Computed values

CrFe2Ni5 (I4/mmm) by DFT (LDA) (remark: doubtful) => magnetic moment 4.95 μB/formula unit
CsLi3Cl4 (P-62c) by DFT-r2SCAN => magnetic moment 0.00 μB per formula unit
Ba2RuTaO6 (P4/mmm) by DFT-HSE06 (remark: another spin order may be lower) => net moment per formula unit 1.09 μB
BaMo2O6 (C2/c) by r²SCAN+rVV10 => total magnetic moment 0.00 μB/formula unit
AcNi2Sn2 (I4/mmm) by DFT-r2SCAN => M_tot 0.00 μB per formula unit
MgZnSiO4 (I212121) by DFT-r2SCAN => magnetic moment 0.00 μB/formula unit
Li2TlInO4 (I-4m2) by DFT-r2SCAN => total magnetic moment 0.00 μB per formula unit
Cu4TiTe4 (P-43m) by DFT-r2SCAN => M_tot 0.00 μB per formula unit